Computed values

- Ru4SbAs3S4 in P1: PET-OMAD-S (machine-learned potential) S-wave velocity of the polycrystalline material 3.579 km s⁻¹, Debye characteristic temperature from elastic data 464.0 K
- RhLaLi2O4 in P2/m: GGA-PBEsol S-wave velocity of the polycrystalline material 2.567 km s⁻¹, Debye characteristic temperature from elastic data 379.9 K
- Sn2Au2Ca in C2/m: GGA-PBEsol S-wave velocity of the polycrystalline material 1.431 km s⁻¹, Debye characteristic temperature from elastic data 166.8 K
- RuCr3Ta4N4 in I4mm: PET-OMat-S (machine-learned potential) S-wave velocity of the polycrystalline material 3.310 km s⁻¹, Debye characteristic temperature from elastic data 488.1 K
- SrYAlGa3 in R3m: SevenNet-l3i5 (machine-learned potential) S-wave velocity of the polycrystalline material 1.966 km s⁻¹, Debye characteristic temperature from elastic data 236.3 K
- Ir4CaSrGe4 in Cmmm: PET-OMAD-S (machine-learned potential) S-wave velocity of the polycrystalline material 2.464 km s⁻¹, Debye characteristic temperature from elastic data 310.7 K
- Zr4Si4SeS3 in I4mm: GGA-PBEsol S-wave velocity of the polycrystalline material 4.019 km s⁻¹, Debye characteristic temperature from elastic data 515.7 K
- AlCuPtIr in Pmmm: HSE06 hybrid DFT S-wave velocity of the polycrystalline material 2.426 km s⁻¹, Debye characteristic temperature from elastic data 341.2 K